First-principles data

Task: estimate the r2SCAN meta-GGA result for monoclinic Zn2K3RbSe4 (#8).
Answer: unit cell volume 603.9 Å³, number of formula units Z 2 and volume per atom 30.20 Å³

Q: What does rev-vdW-DF2 give for rock-salt SrO?
A: The unit cell volume is 140.2 Å³, the number of atoms in the cell is 8 and the volume per atom is 17.53 Å³.

Q: What does r2SCAN meta-GGA give for rhombohedral Ni3Mn (#166)?
A: The unit cell volume (hexagonal axes) is 403.2 Å³ and the number of formula units Z is 9.

Task: estimate the DFT (PBEsol) result for Ca3La3Rh3PdPt2 (C2) (remark: doubtful: it relaxed to a cell whose proportions differ from the given one's by over 8%).
Answer: unit cell volume 540.4 Å³, number of atoms in the cell 24 and volume per atom 22.52 Å³

Q: What does LAK give for tetragonal CuNi2Zr (#139)?
A: The unit cell volume is 112.0 Å³, the number of atoms in the cell is 8 and the volume per atom is 14.00 Å³.

Task: estimate the PET-OMat-S (machine-learned potential) result for hexagonal AgBaAs (#194).
Answer: cell volume V 171.2 Å³ and number of atoms in the cell 6

Q: What does r2SCAN meta-GGA give for orthorhombic AlIn3F6 (#71)?
A: The conventional cell volume is 356.0 Å³ and the number of formula units Z is 2.

Q: What does r2SCAN meta-GGA give for monoclinic ZrSrP2O8 (#12)?
A: The cell volume V is 335.5 Å³, the number of formula units Z is 2 and the volume per atom is 13.98 Å³.

Q: What does r²SCAN+rVV10 give for monoclinic InSe2 (#12)?
A: The cell volume V is 313.9 Å³, the number of formula units Z is 4 and the volume per atom is 26.16 Å³.

Q: What does HSE12 give for tetragonal GaCu3Sr (#107)?
A: The cell volume V (Z = 2) is 190.1 Å³.

Task: estimate the DFT (PBEsol) result for cubic InFe3 (#225).
Answer: unit cell volume (Z = 4) 209.6 Å³

Q: What does r2SCAN meta-GGA give for Sr2Ru4Si3Ge (Amm2)?
A: The unit cell volume is 371.6 Å³ and the number of atoms in the cell is 20.

Q: What does r2SCAN meta-GGA give for cubic Sn4Co3Ge3 (#229)?
A: The unit-cell volume (Z = 4) is 699.2 Å³.

Task: estimate the DFT (PBEsol) result for KLaZrRuO6 (F-43m).
Answer: volume of the unit cell (40 atoms) 512.1 Å³

Q: What does r²SCAN+D4 give for triclinic LuTe3 (#2)?
A: The volume of the conventional unit cell is 818.9 Å³ and the number of atoms in the cell is 24.

Q: What does PET-OMAD-S (machine-learned potential) give for tetragonal WTa (#129)?
A: The unit cell volume (Z = 2) is 66.47 Å³.